DFT results

Task: estimate the DFT (r2SCAN) result for Cu3In3O8 [P21/c, no. 14] (at T = 300 K).
Answer: median free path (heat carriers) 74 nm, median speed (heat carriers) 2.8 km/s and median lifetime (heat carriers) 22 ps